DFT results

Crystal	Space group	Case	Theory	Remark	Result
monoclinic Sr2(SO3)(SO4)	Cm	T/K = 300	DFT-r2SCAN	-	lattice thermal conductivity κ_l in the b direction 1.8 W m-1 K-1
tetragonal Ag2InBS4	I-4	H interstitial (H_i), in the growth regime where the defect forms most readily	r²SCAN with HSE06 band edges	-	formation energy E_f of the defect with charge +1 for a Fermi level at the top of the valence band 0.38 eV; formation energy E_f of the defect with charge -1 for a Fermi level at the top of the valence band 3.10 eV
trigonal NaTlInCl6	P-31c	-	r²SCAN+rVV10	-	magnetic moment per atom 0.00 μ_B/atom
triclinic MgVO(PO4)	P-1	-	r²SCAN+U	-	elastic stiffness constant C44 77.9 GPa; elastic stiffness constant C55 78.0 GPa; elastic stiffness constant C66 74.5 GPa; elastic stiffness constant C14 17.6 GPa; elastic stiffness constant C15 2.2 GPa; elastic stiffness constant C16 -16.1 GPa
tetragonal HfRh5Zn4	P4/mmm	-	DFT-r2SCAN	-	atomic volume 14.1 Å³ per atom
monoclinic Dy4B6O15	C2/c	-	DFT-HSE06	4f levels left out	computed band gap 7.21 eV
orthorhombic Mn2HfTaO8	Cmmm	-	r²SCAN+U	-	⟨V_Bader⟩(Mn) 7.4 Å^3; ⟨V_Bader⟩(Hf) 9.8 Å^3; ⟨V_Bader⟩(Ta) 8.9 Å^3; ⟨V_Bader⟩(O) 12.4 Å^3
rhombohedral Zn3ScGaO6	R3m	-	DFT-r2SCAN	-	n (E ⊥ c) 2.019; refractive index for light polarized along the c axis 1.998
orthorhombic HgSnS	Cmcm	at a pressure of 1 GPa	DFT (LDA)	-	electronic DOS in a window of about ±0.2 eV centered on the Fermi energy 0.122 states/eV per atom
orthorhombic ZrSi2(021)/rhombohedral Ba2PCl(0001) interface	-	-	r²SCAN+rVV10 with HSE06 band edges	this method failed a lab check: a barrier's change between two metals on one substrate	φ_Bn 1.30 eV; φ_Bp 0.51 eV
Ca2TiPt4Ge3	P-4m2	-	DFT-r2SCAN	-	bulk elastic modulus 129 GPa
rhombohedral LuHCl	R-3m	free carriers (electrons)	r²SCAN+SOC	The undoped crystal's own electrons and holes change the coefficient by 10 μV/K or more up to 10²¹ per cm³ at 300 K, up to 10²¹ at 600 K and up to 10²¹ at 900 K, and the second set's often at heavier doping and lower temperature too. Those values hang on the overlap, and on giving electrons and holes the same relaxation time. r2SCAN can close a real gap. HSE06 gives these bands no gap	S at carrier concentration 1e+18 cm⁻³ and T = 900 K -35 μV/K; S at carrier concentration 1e+19 cm⁻³ and T = 900 K -35 μV/K; S at carrier concentration 1e+20 cm⁻³ and T = 900 K -38 μV/K; S at carrier concentration 1e+21 cm⁻³ and T = 900 K -46 μV/K
LiNi2Sn	Fm-3m	-	DFT-r2SCAN	-	ε_1 at 633 nm -4.6; imaginary part of the dielectric function at 633 nm 11
rhombohedral SrTaF6	R-3m	-	DFT-r2SCAN	-	largest on-site spin moment (sphere-integrated) 0.39 μB
tetragonal CaCo2As2	I4/mmm	-	r²SCAN+rVV10	-	computed band gap 0.00 eV
triclinic C10H6N2O4S	P-1	-	DFT-HSE06	-	computed minimum direct band gap 2.50 eV; computed energy gap including spin-orbit interaction 2.45 eV